| Formula | Space group | Method | Result |
|---|---|---|---|
| Rb3W2O8 | P-1 | r²SCAN | volume of the conventional unit cell 477.9 Å³; number of formula units Z 2 |
| GaSc2AlB2N6 | Cm | GGA-PBE | cell volume 252.4 Å³; number of formula units Z 2 |
| Mo3O8 | P21/c | r2SCAN+U | unit cell volume (22 atoms) 348.9 Å³ |
| HgCd3S4 | Amm2 | vdW-DF3-opt1 | volume of the conventional unit cell 404.5 Å³; number of formula units Z 2; volume per atom 25.28 Å³ |